First-principles data

At the r2SCAN+rVV10, for its lowest face level, PtBaSi (space group P213) shows a surface energy of 1.08 J/m² and a work function of 2.20 eV.